Computed values

ZnSiN$_2$ (space group R3m) was studied in GGA-PBE, where its volume of the unit cell (hexagonal axes) equals 129.5 Å³, its number of formula units Z equals 3 and its volume per atom equals 10.79 Å³. Al$_2$HfN$_2$ (space group C2/m) was studied in HSE06+D3(BJ), where its conventional cell volume (Z = 2) equals 109.8 Å³ and its volume per atom equals 10.98 Å³. Te$_{11}$Cl$_2$ (space group C2) was studied in r2SCAN+D3, where its unit cell volume (Z = 2) equals 879.6 Å³. Ta$_2$Au$_2$Ge (space group I4/mmm) was studied in r²SCAN, where its volume of the conventional unit cell equals 185.4 Å³, its number of formula units Z equals 2 and its volume per atom equals 18.54 Å³. RuPt$_2$ (space group P$\bar{3}$m1) was studied in BEEF-vdW, where its cell volume equals 45.72 Å³ and its number of formula units Z equals 1. Within r²SCAN, NbSn$_2$ (space group I4/mcm) is found to have a cell volume (12 atoms) of 269.5 Å³ and a volume per atom of 22.46 Å³. Sc$_2$ReIr (space group Fm$\bar{3}$m) was studied in r²SCAN, where its unit cell volume equals 267.8 Å³ and its number of formula units Z equals 4. HfZrGa (space group P6$_3$/mmc) was studied in PET-OMat-S (machine-learned potential), where its cell volume V equals 119.1 Å³ and its number of formula units Z equals 2. Zr$_4$GaSiC$_2$ (space group P$\bar{6}$m2) was studied in r²SCAN, where its cell volume V (Z = 1) equals 132.9 Å³ and its volume per atom equals 16.61 Å³. Within MACE-MPA-0 (machine-learned potential), Ga$_2$InAs$_2$Sb (space group I$\bar{4}$m2) is found to have a cell volume (Z = 2) of 334.0 Å³. Within HSE, Li2Ag8Be5Ge4SiS20 (space group C2) is found to have a unit cell volume of 1554 Å³ and a number of atoms in the cell of 80. Within r²SCAN, inverse perovskite Sr$_3$GeO (space group Pnma) is found to have a cell volume (Z = 4) of 518.0 Å³ and a volume per atom of 25.90 Å³. Within GGA-PBEsol, Nb$_3$Cu (space group Pm$\bar{3}$n) is found to have a cell volume V (Z = 2) of 129.6 Å³. MgPb$_2$Br$_6$ (space group P$\bar{3}$1m) was studied in GGA-PBEsol, where its unit-cell volume equals 284.4 Å³, its number of atoms in the cell equals 9 and its volume per atom equals 31.60 Å³. Within GGA-PBEsol, ZnTe is found to have a unit-cell volume of 223.2 Å³ and a number of atoms in the cell of 8. Within HSE, Al4N2PAs (space group I-42m) is found to have a unit cell volume (16 atoms) of 242.7 Å³. Within r²SCAN, LiLuPtAl (space group F$\bar{4}$3m) is found to have a cell volume of 271.5 Å³ and a number of atoms in the cell of 16. Within r²SCAN, Li4RaAs2 (space group R-3m) is found to have a conventional cell volume (hexagonal axes) of 451.7 Å³ and a number of formula units Z of 3. Al$_3$In$_5$P$_2$As$_2$Sb$_4$ (space group Cm) was studied in PET-OMat-S+D3(BJ) (machine-learned potential), where its volume of the conventional unit cell equals 910.4 Å³ and its number of formula units Z equals 2. Within GGA-PBE, delafossite PtCoO$_2$ is found to have a volume of the conventional unit cell (hexagonal axes) of 126.4 Å³, a number of formula units Z of 3 and a volume per atom of 10.53 Å³. Sr$_2$ScAuO$_6$ (space group Fm$\bar{3}$m) was studied in GGA-PBEsol, where its volume of the conventional unit cell (Z = 4) equals 510.3 Å³ and its volume per atom equals 12.76 Å³. Y3GaO6 (space group Cmc21) was studied in r²SCAN, where its unit cell volume equals 530.2 Å³ and its number of formula units Z equals 4. Within r2SCAN+D3(BJ), Sn$_2$PSe$_2$ (space group C2/m) is found to have a unit cell volume (10 atoms) of 243.4 Å³. Within r²SCAN, Zr$_9$C (space group P$\bar{3}$m1) is found to have a unit cell volume (20 atoms) of 434.2 Å³. DySI (space group Pmmn) was studied in r²SCAN, where its unit cell volume equals 215.5 Å³, its number of formula units Z equals 2 and its volume per atom equals 35.91 Å³. Within GGA-PBEsol, YSc$_2$In$_2$N$_5$ (space group P$\bar{1}$) is found to have a unit cell volume (Z = 2) of 247.3 Å³. Within r²SCAN, CaZn2As2 (space group P-3m1) is found to have a cell volume V of 103.9 Å³ and a number of formula units Z of 1. FePd (space group P3m1) was studied in PET-OMat-S (machine-learned potential), where its unit cell volume (Z = 2) equals 55.60 Å³. TiNbWN$_3$ (space group P$\bar{6}$) was studied in GGA-PBEsol, where its conventional cell volume (6 atoms) equals 59.96 Å³. Within PET-OMat-S (machine-learned potential), cubic CaTiO$_3$ (space group Pm$\bar{3}$m) is found to have a volume of the unit cell of 58.78 Å³ and a number of formula units Z of 1. Within r2SCAN+D3(BJ), MnS$_2$ (space group P6$_3$/mmc) (remark: doubtful: it relaxed to a cell whose proportions differ from the given one's by over 8%) is found to have a volume of the conventional unit cell (Z = 2) of 106.8 Å³. Within r2SCAN+D3(BJ), TiGeO$_4$ (space group C2/m) is found to have a cell volume of 259.3 Å³ and a number of atoms in the cell of 24.